Q: What does r²SCAN+rVV10 give for Lu$_2$CI$_2$ (P$\bar{3}$m1, no. 164)?
A: The net magnetization is 0.00 μ_B/atom.

Q: What does r²SCAN give for Ba$_6$Lu$_2$W$_3$O$_{18}$ (R$\bar{3}$m, no. 166)?
A: The net magnetization is 0.00 μ_B/atom.

Q: What does r²SCAN give for CaPdSn (Pnma, no. 62)?
A: The net magnetization is 0.00 μ_B/atom.

Task: estimate the r²SCAN+U+rVV10 result for Li$_2$VBr$_4$ (Cmmm, no. 65).
Answer: net magnetization 0.00 μ_B/atom

Task: estimate the r²SCAN+D4 result for SbCl3·H2O (P21/m).
Answer: net magnetization 0.00 μ_B/atom

Task: estimate the r²SCAN+rVV10 result for CsAg$_2$TaS$_4$ (Ama2, no. 40).
Answer: net magnetization 0.00 μ_B/atom

Task: estimate the r²SCAN+rVV10 result for RbIrCl$_6$ (R$\bar{3}$, no. 148).
Answer: net magnetization 0.00 μ_B/atom

Task: estimate the r²SCAN result for Li$_2$MnS$_2$ (Fdd2, no. 43).
Answer: net magnetization 0.00 μ_B/atom